Calculations on LaYCu2Ge2 [P-3m1] with DFT (r2SCAN) yield a total magnetic moment per atom of 0.0 μB per atom. With DFT (r2SCAN), we obtain for NaGaGe [P63/mmc, No. 194] a total magnetic moment per atom of 0.0 μB per atom. With DFT (r2SCAN), we obtain for NaSr2O [Cmme, No. 67] a total magnetic moment per atom of 0.0 μB per atom. With rev-vdW-DF2, we obtain for ordered Hf0.5Zr0.5F4 [C2, No. 5] a total magnetic moment per atom of 0.0 μB per atom.